1. AlSb (aluminium antimonide) (space group F-43m, no. 216): LDA conventional cell volume (8 atoms) 226.8 Å³
2. CdCr2Te4 (space group R-3m, no. 166): r2SCAN+rVV10 conventional cell volume (hexagonal axes) 541.2 Å³, number of atoms in the cell 21, volume per atom 25.77 Å³
3. LaNiSiZn (space group Cmmm, no. 65): PBE conventional cell volume 305.5 Å³, number of formula units Z 4
4. BeLiNaS2 (space group Ima2, no. 46): PBEsol conventional cell volume (20 atoms) 328.8 Å³
5. B4CaLi8O12Sr (space group P2/m, no. 10): MACE-MPA-0 (machine-learned potential) conventional cell volume 278.2 Å³, number of atoms in the cell 26, volume per atom 10.70 Å³
6. AsBr2Ca4P (space group P2/m, no. 10): r2SCAN conventional cell volume 221.8 Å³, number of formula units Z 1
7. Al2Co2Ni (space group R3m, no. 160): PET-OMat-S (machine-learned potential) conventional cell volume (hexagonal axes) 176.5 Å³, number of atoms in the cell 15
8. hexagonal yttrium(III) oxide (space group P-3m1, no. 164): SevenNet-0 (machine-learned potential) conventional cell volume (5 atoms) 69.57 Å³, volume per atom 13.91 Å³
9. Cd3STe4Zn2 (space group Cm, no. 8): HSE06 conventional cell volume 610.9 Å³, number of atoms in the cell 20, volume per atom 30.54 Å³
10. Ge4K3Li (space group Pnma, no. 62): HSE06 conventional cell volume 1005 Å³, number of formula units Z 4
11. CaCdMo2O8 (space group I-4): SevenNet-l3i5 (machine-learned potential) conventional cell volume 320.2 Å³, number of formula units Z 2, volume per atom 13.34 Å³
12. Sr4CaS5 (space group I4/mmm): PBEsol conventional cell volume 516.1 Å³, number of formula units Z 2, volume per atom 25.80 Å³
13. CTaTi2 (space group Cmmm, no. 65): PBEsol conventional cell volume 112.3 Å³, number of atoms in the cell 8, volume per atom 14.04 Å³
14. BiCaLaTe (space group R3m, no. 160): PBEsol conventional cell volume (hexagonal axes) 403.0 Å³, number of atoms in the cell 12
15. La2O2Te (lanthanum oxytelluride) (space group I4/mmm, no. 139): r2SCAN+rVV10 conventional cell volume 221.2 Å³, number of atoms in the cell 10, volume per atom 22.12 Å³
16. CuOScTe (space group P4/nmm, no. 129): MACE-MPA-0 (machine-learned potential) conventional cell volume (Z = 2) 138.3 Å³, volume per atom 17.28 Å³
17. Ni7Pt2 (space group P-62m, no. 189): HSE06 (remark: doubtful: the cell isn't fully relaxed) conventional cell volume 116.9 Å³, number of formula units Z 1
18. GaO3Y (space group R3c, no. 161): LDA conventional cell volume (hexagonal axes, 30 atoms) 332.3 Å³, volume per atom 11.08 Å³
19. ScIrAs (space group F-43m): PBE conventional cell volume (Z = 4) 229.2 Å³
20. FeBr3 (space group P1): PBE conventional cell volume 631.2 Å³, number of formula units Z 4, volume per atom 39.45 Å³
21. Ba3BiNa3Sb2 (space group P-62m, no. 189): PET-OMat-S (machine-learned potential) conventional cell volume (Z = 1) 330.5 Å³
22. Al2BiInP2 (space group P3m1, no. 156): PET-OMAD-S (machine-learned potential) conventional cell volume 148.8 Å³, number of formula units Z 1
23. CeBr3 (cerium tribromide) (space group P63/m, no. 176): PBEsol conventional cell volume 236.3 Å³, number of formula units Z 2
24. AuGeRhSe4 (space group Imma, no. 74): HSE06 conventional cell volume (28 atoms) 600.5 Å³